First-principles data

monoclinic UNaK2Cl6 (space group P21/c) by r2SCAN+U -> magnetisation 0.12 T
Pb2O3 (space group P21/c) by r2SCAN with spin–orbit coupling (remark: The undoped crystal's own electrons and holes change the coefficient by 10 μV/K or more up to 10¹⁸ per cm³ at 900 K, and the second set's often at heavier doping and lower temperature too. Those values hang on the gap, and on giving electrons and holes the same relaxation time. r2SCAN usually makes a gap too narrow. HSE06 gives these bands a gap of 1.97 eV) -> undoped conductivity over relaxation time (best conducting, 900 K) 0.0043 ×10¹⁸ per Ω m s, undoped conductivity over relaxation time (second, 900 K) 0.0025 ×10¹⁸ per Ω m s, undoped conductivity over relaxation time (third, 900 K) 0.0015 ×10¹⁸ per Ω m s